First-principles data

Crystal, Symmetry, Method, Remark, Result
CuHgPCl, No. 65, r2SCAN+rVV10, -, unit cell volume 373.9 Å³; number of atoms in the cell 16
Ta2Mo3VC3, No. 156, HSE06, -, unit cell volume (Z = 1) 112.3 Å³
Ba2SrWO6, No. 12, HSE06, -, unit cell volume 316.5 Å³; number of atoms in the cell 20
Ti2NiAl3, P63/mmc, HISS, doubtful, unit cell volume (Z = 2) 176.3 Å³
SnTe, P63/mmc, LDA, -, unit cell volume (4 atoms) 121.7 Å³
TaNb2W2V, No. 65, PBEsol, -, unit cell volume 193.2 Å³; number of formula units Z 2
Ca2Pt2Sn, No. 71, PET-MAD-S 1.6 (machine-learned potential), -, unit cell volume 227.0 Å³; number of atoms in the cell 10
K2FeGe3Se8, No. 4, vdW-DF-cx, -, unit cell volume 1555 Å³; number of formula units Z 4; volume per atom 27.77 Å³
Hg4S3Se, No. 38, Stillinger-Weber (force field), -, unit cell volume 413.3 Å³; number of formula units Z 2; volume per atom 25.83 Å³
Cs2NaHoCl6, No. 225, r2SCAN+rVV10, -, unit cell volume 1194 Å³; number of atoms in the cell 40; volume per atom 29.86 Å³
calcium tungsten oxide, No. 88, r2SCAN+rVV10, -, unit cell volume (24 atoms) 306.5 Å³
silicon disulfide, No. 33, HSE06+D3, -, unit cell volume (Z = 4) 247.9 Å³; volume per atom 20.66 Å³
SrPbTi2O6, No. 123, MACE-MPA-0 (machine-learned potential), -, unit cell volume 124.0 Å³; number of atoms in the cell 10; volume per atom 12.40 Å³
ordered Na0.5Li0.5SbO2, No. 2, r2SCAN, -, unit cell volume (16 atoms) 270.9 Å³
CoW31N48, No. 8, r2SCAN, -, unit cell volume 1736 Å³; number of formula units Z 2; volume per atom 10.85 Å³
TaW2Ti, No. 12, r2SCAN+rVV10+SOC, -, unit cell volume 130.3 Å³; number of formula units Z 2